{"formula": "Y3Sc2SiTe5", "sg": "C2/m", "xc": "HSE06", "density of states within about 0.4 eV of the Fermi level [states/eV per atom]": 0.251}
{"formula": "Y2Ge", "sg": "P31m", "case": "Al substituting for Ge (site 2 of 2), 1 in 9", "xc": "r2SCAN", "density of states within about 0.4 eV of the Fermi level [states/eV per atom]": 1.107}
{"formula": "Sc4WRu5", "sg": "P4/mmm", "xc": "r2SCAN+SOC", "density of states within about 0.4 eV of the Fermi level [states/eV per atom]": 0.596}
{"formula": "In9Sn2Bi", "sg": "P4/mmm", "case": "point defect In_i×, simulation box of 24 atoms", "xc": "r2SCAN", "remark": "doubtful", "density of states within about 0.4 eV of the Fermi level [states/eV per atom]": 0.438}